Calculated properties

- ScY2CaS4 (No. 10): r2SCAN shear modulus 55.0 GPa, elastic modulus (E) 137 GPa, lateral contraction ratio ν 0.24, density ρ 3.95 g/cm³, bulk modulus under hydrostatic loading 89.3 GPa, A^U 1.0
- Zn3Y2Si (No. 26): r2SCAN shear modulus 59.1 GPa, elastic modulus (E) 143 GPa, lateral contraction ratio ν 0.21, density ρ 5.71 g/cm³, bulk modulus under hydrostatic loading 81.3 GPa, A^U 0.38
- ZrRu2Ge (No. 225): r2SCAN shear modulus 106 GPa, elastic modulus (E) 276 GPa, lateral contraction ratio ν 0.29, density ρ 9.98 g/cm³, bulk modulus under hydrostatic loading 223 GPa, A^U 0.06
- AgRhCa4 (No. 15): r2SCAN shear modulus 12.1 GPa, elastic modulus (E) 32.1 GPa, lateral contraction ratio ν 0.32, density ρ 3.52 g/cm³, bulk modulus under hydrostatic loading 30.0 GPa, A^U 2.2
- Ca5Sn3O (I4/mcm): r2SCAN shear modulus 24.0 GPa, elastic modulus (E) 59.3 GPa, lateral contraction ratio ν 0.23, density ρ 3.76 g/cm³, bulk modulus under hydrostatic loading 36.9 GPa
- Ba3Sb2P (No. 189): r²SCAN+rVV10 shear modulus 16.7 GPa, elastic modulus (E) 43.1 GPa, lateral contraction ratio ν 0.29, density ρ 4.84 g/cm³, bulk modulus under hydrostatic loading 34.1 GPa, A^U 0.28
- WNaO3 (No. 221): r2SCAN shear modulus 114 GPa, elastic modulus (E) 294 GPa
- imiterite (Ag2HgS2) (P21/c): r2SCAN shear modulus 13.4 GPa, elastic modulus (E) 37.3 GPa, lateral contraction ratio ν 0.40, density ρ 7.69 g/cm³, bulk modulus under hydrostatic loading 56.4 GPa, A^U 1.4 [expt.: density 7.85 g/cm³ (imiterite)]
- La2Pd3Zn4Al (P-4m2): r2SCAN shear modulus 19.3 GPa, elastic modulus (E) 54.0 GPa, lateral contraction ratio ν 0.40, density ρ 7.57 g/cm³, bulk modulus under hydrostatic loading 91.3 GPa, A^U 0.87
- AuNbTaC (No. 160): r2SCAN shear modulus 75.3 GPa, elastic modulus (E) 202 GPa, lateral contraction ratio ν 0.34, density ρ 13.5 g/cm³, bulk modulus under hydrostatic loading 214 GPa, A^U 0.06
- Al8Mn2Li (No. 8): r2SCAN shear modulus 57 GPa, elastic modulus (E) 140 GPa
- Sn2ZrS4 (No. 12): r²SCAN+rVV10 shear modulus 25 GPa, elastic modulus (E) 64 GPa
- SnPd6Sb (No. 123): r2SCAN shear modulus 53.1 GPa, elastic modulus (E) 144 GPa, lateral contraction ratio ν 0.35, density ρ 11.3 g/cm³, bulk modulus under hydrostatic loading 162 GPa, A^U 0.15
- FeNb11Si24 (No. 21): r2SCAN shear modulus 144 GPa, elastic modulus (E) 339 GPa
- RhScSb2 (No. 164): r2SCAN shear modulus 48.7 GPa, elastic modulus (E) 126 GPa, lateral contraction ratio ν 0.30, density ρ 7.32 g/cm³, bulk modulus under hydrostatic loading 104 GPa, A^U 0.52
- SnAgScCa (No. 216): r2SCAN shear modulus 30.0 GPa, elastic modulus (E) 77.4 GPa, lateral contraction ratio ν 0.29, density ρ 5.50 g/cm³, bulk modulus under hydrostatic loading 61.4 GPa, A^U 0.41
- AlZnNi2 (No. 123): r2SCAN shear modulus 55.7 GPa, elastic modulus (E) 151 GPa, lateral contraction ratio ν 0.35, density ρ 7.47 g/cm³, bulk modulus under hydrostatic loading 172 GPa, A^U 8.9
- La2Ag2GeSi (P-6m2): r2SCAN shear modulus 43.5 GPa, elastic modulus (E) 110 GPa, lateral contraction ratio ν 0.26, density ρ 6.87 g/cm³, bulk modulus under hydrostatic loading 76.2 GPa, A^U 0.13
- W3MoSe6S2 (P3m1): r²SCAN+rVV10 shear modulus 38.7 GPa, elastic modulus (E) 93.6 GPa, lateral contraction ratio ν 0.21, density ρ 8.21 g/cm³, bulk modulus under hydrostatic loading 39.8 GPa, A^U 4.8
- BeRh36Ni23La12 (No. 187): r2SCAN shear modulus 71 GPa, elastic modulus (E) 189 GPa
- MgLaSr2 (No. 99): r2SCAN shear modulus 12.1 GPa, elastic modulus (E) 29.7 GPa, lateral contraction ratio ν 0.23, density ρ 3.25 g/cm³, bulk modulus under hydrostatic loading 17.9 GPa, A^U 0.38
- orthorhombic Co2P: r2SCAN shear modulus 86.7 GPa, elastic modulus (E) 228 GPa, lateral contraction ratio ν 0.31, density ρ 7.75 g/cm³, bulk modulus under hydrostatic loading 195 GPa, A^U 0.66 [expt.: density 7.55 g/cm³ (theoretical density)]
- Al2BiS4 (No. 126): r2SCAN shear modulus 21 GPa, elastic modulus (E) 50 GPa
- BeFe4Dy (No. 191): r2SCAN shear modulus 71 GPa, elastic modulus (E) 178 GPa